{"formula": "Au1 Cu1 In2", "sg": "P-3m1", "xc": "LDA", "conventional cell volume (Z = 1) [Å³]": 77.28}
{"formula": "rock-salt HfC", "sg": "Fm-3m", "xc": "PET-OMat-S (machine-learned potential)", "conventional cell volume (Z = 4) [Å³]": 100.2}
{"formula": "Cl3 Hg2 K1 O3 S1", "sg": "Cmc2_1", "xc": "r2SCAN+rVV10", "conventional cell volume (Z = 4) [Å³]": 843.6}
{"formula": "Ga1 In2 P2 Sb1", "sg": "Imm2", "xc": "r2SCAN", "conventional cell volume (Z = 2) [Å³]": 318.9}
{"formula": "Ge3 Y2", "sg": "Immm", "xc": "r2SCAN", "conventional cell volume (10 atoms) [Å³]": 218.0, "volume per atom [Å³]": 21.80}
{"formula": "Ga1 Pt6 Ta1", "sg": "P4/mmm", "xc": "r2SCAN", "conventional cell volume [Å³]": 123.0, "number of formula units Z": 1}
{"formula": "BiSiTe3", "sg": "P-31m", "xc": "r2SCAN+rVV10", "conventional cell volume (10 atoms) [Å³]": 336.6, "volume per atom [Å³]": 33.66}
{"formula": "C4 Hf3 V1", "sg": "I4/mmm", "xc": "BEEF-vdW", "conventional cell volume (16 atoms) [Å³]": 188.0}